DFT results

## AuPS4 (P-1), V_S, site 2i at 0.19 0.77 0.48
r2SCAN+rVV10 with HSE06 band edges results
remark: From another starting structure this defect rearranged the whole cell, so a lower form exists, its energies are upper limits, and its levels may be wrong
number of unpaired electrons in the 0 charge state: 0.00
number of unpaired electrons in the -1 charge state: 1

## magnesium chromate (Cmcm), H_i
r2SCAN with HSE06 band edges results
number of unpaired electrons in the +1 charge state: 0.00
number of unpaired electrons in the 0 charge state: 1

## garnet-type Ca3In2Si3O12, Si_In
r2SCAN with HSE06 band edges results
remark: further charges may be stable
number of unpaired electrons in the +1 charge state: 0.00
number of unpaired electrons in the 0 charge state: 1

## valentinite (antimony(III) oxide), S_O, site 8e at 0.15 0.06 0.86
r2SCAN with HSE06 band edges results
remark: further charges may be stable
number of unpaired electrons in the +2 charge state: 0.00
number of unpaired electrons in the +1 charge state: 1
number of unpaired electrons in the 0 charge state: 0.00

## In(SeO3)(OH) (P-1), V_O, site 2i at 0.14 0.16 0.71
r2SCAN with HSE06 band edges results
remark: further charges may be stable
number of unpaired electrons in the +2 charge state: 0.00
number of unpaired electrons in the +1 charge state: 1
number of unpaired electrons in the 0 charge state: 0.00

## Mg2NbN3 (C2/c), V_Nb
r2SCAN with HSE06 band edges results
remark: further charges may be stable
number of unpaired electrons in the +3 charge state: 0.00
number of unpaired electrons in the +1 charge state: 0.00
number of unpaired electrons in the -4 charge state: 1
number of unpaired electrons in the -5 charge state: 0.00

## Tl3VSe4 (I-43m), Br on Se's site
r2SCAN+rVV10 with HSE06 band edges results
number of unpaired electrons in the +1 charge state: 0.00
number of unpaired electrons in the 0 charge state: 1

## zirconium pyrophosphate (Pnnm), V_O, site 8h at 0.2 0.93 0.27
r2SCAN with HSE06 band edges results
remark: further charges may be stable; The perfect crystal gains by a distortion that a defect or a carrier set off in another calculation, so it is probably unstable at 0 K, and these numbers are for the undistorted form
number of unpaired electrons in the +2 charge state: 0.00
number of unpaired electrons in the +1 charge state: 1
number of unpaired electrons in the 0 charge state: 0.00
number of unpaired electrons in the -1 charge state: 1
number of unpaired electrons in the -2 charge state: 0.00

## aluminium vanadate (C2/m), Si_V
r2SCAN with HSE06 band edges results
remark: further charges may be stable
number of unpaired electrons in the 0 charge state: 1
number of unpaired electrons in the -1 charge state: 0.00

## BaGa4O7 (Pmn2_1), Mg_Ga, site 4b at 0.25 0.19 0.48
r2SCAN with HSE06 band edges results
number of unpaired electrons in the +3 charge state: 2
number of unpaired electrons in the +1 charge state: 0.00
number of unpaired electrons in the 0 charge state: 1
number of unpaired electrons in the -1 charge state: 0.00

## barium digermanate (Cmce), K_Ba
r2SCAN with HSE06 band edges results
remark: further charges may be stable
number of unpaired electrons in the 0 charge state: 1
number of unpaired electrons in the -1 charge state: 0.00

## α-La2WO6, V_La, site 2a at 0 0.04 0
r2SCAN with HSE06 band edges results
remark: further charges may be stable
number of unpaired electrons in the +3 charge state: 0.00
number of unpaired electrons in the +2 charge state: 1
number of unpaired electrons in the +1 charge state: 0.00
number of unpaired electrons in the 0 charge state: 1
number of unpaired electrons in the -1 charge state: 0.00
number of unpaired electrons in the -3 charge state: 0.00